{"formula": "monoclinic RhAu2In2Bi2", "sg": "C2/m", "xc": "DFT (r2SCAN)", "bulk modulus [GPa]": 83}